compound	symmetry	system	functional	result
V₂ZrCo₃	No. 123	-	r²SCAN	density of electronic states g(E) within roughly 0.2 eV on either side of the Fermi level 0.623 states/eV per atom; spin polarization near the Fermi level 62.76 %; maximum site-projected spin moment 1.553 Bohr magnetons
V₅MoRu₄	No. 123	-	r2SCAN+rVV10	density of electronic states g(E) within roughly 0.2 eV on either side of the Fermi level 1.131 states/eV per atom
PtAl₅	No. 164	same cell size and shape as NiAl₅	SCAN	density of electronic states g(E) within roughly 0.2 eV on either side of the Fermi level 0.350 states/eV per atom
WIrNi₄	No. 216	-1% equibiaxial strain in (001)	optB88-vdW	density of electronic states g(E) within roughly 0.2 eV on either side of the Fermi level 1.039 states/eV per atom